Computed values

[vdW-DF2] trigonal SrMgAl3Si (space group #156): conventional cell volume = 136.5 Å³, number of formula units Z = 1, volume per atom = 22.75 Å³
[r2SCAN+U] hexagonal ZnMn3O4 (space group #186): cell volume V = 207.2 Å³, number of atoms in the cell = 16
[rev-vdW-DF2] trigonal Ga2AlBSb4 (space group #156): unit-cell volume = 217.6 Å³, number of formula units Z = 1
[r²SCAN] tetragonal Rh3P2 (space group #115): cell volume (5 atoms) = 69.40 Å³